First-principles data

compound & symmetry & functional & remark & result \\
\hline
CdCl2 & I-42d & MACE-MPA-0 (machine-learned potential) & doubtful: it relaxed to a cell whose proportions differ from the given one's by over 8% & unit cell volume 432.5 Å³; number of atoms in the cell 12; volume per atom 36.04 Å³ \\
PtSnTe & Pca2$_1$, No. 29 & DFT (r2SCAN) & - & unit cell volume (12 atoms) 280.4 Å³ \\
SrYb2I6 & P-62m & r2SCAN+rVV10 & - & unit cell volume 317.5 Å³; number of formula units Z 1 \\
Ge$_4$Ta$_2$TiZr$_3$ & Amm2, No. 38 & optB88-vdW & - & unit cell volume 363.6 Å³; number of formula units Z 2 \\